{"compound": "RbHI3", "space_group": "C2/m", "method": "r2SCAN+rVV10", "main component Vzz of the EFG tensor at Rb [×10²¹ V/m²]": 1.90, "asymmetry parameter η of the Rb EFG tensor": 0.08, "absolute value of eQV_zz/h at the rubidium nucleus [MHz]": 6.13, "highest NQR transition frequency for Rb [MHz]": 3.07, "main component Vzz of the EFG tensor at H [×10²¹ V/m²]": 0.96, "asymmetry parameter η of the H EFG tensor": 0.03}
{"compound": "Ca1 Sc2 Te4", "space_group": "P2/m", "method": "r2SCAN + SOC", "remark": "The undoped crystal's own electrons and holes change the coefficient by 10 μV/K or more up to 10¹⁸ per cm³ at 300 K, up to 10¹⁹ at 600 K and up to 10²⁰ at 900 K, and the second set's often at heavier doping and lower temperature too. Those values hang on the gap, and on giving electrons and holes the same relaxation time. r2SCAN usually makes a gap too narrow. HSE06 gives these bands a gap of 0.54 eV", "intrinsic Seebeck coefficient along the direction of highest electrical conductivity at 300 K [uV/K]": 19, "intrinsic Seebeck coefficient along the direction of highest electrical conductivity at 600 K [uV/K]": -17, "intrinsic Seebeck coefficient along the direction of highest electrical conductivity at 900 K [uV/K]": -25, "intrinsic Seebeck coefficient along the second most conductive axis at 300 K [uV/K]": 177, "intrinsic Seebeck coefficient along the second most conductive axis at 600 K [uV/K]": 100, "intrinsic Seebeck coefficient along the second most conductive axis at 900 K [uV/K]": 70}
{"compound": "Br1 I2 Na3", "space_group": "Immm", "method": "HSE", "calculated bandgap energy [eV]": 4.69}
{"compound": "Ga1 P1 Si1 Sr2", "space_group": "P2_1/m", "method": "r2SCAN+rVV10", "stiffness matrix element C44 [GPa]": 26.0, "stiffness matrix element C55 [GPa]": 16.7, "stiffness matrix element C66 [GPa]": 24.4, "stiffness matrix element C15 [GPa]": 4.6, "stiffness matrix element C25 [GPa]": -1.0, "stiffness matrix element C35 [GPa]": 3.5}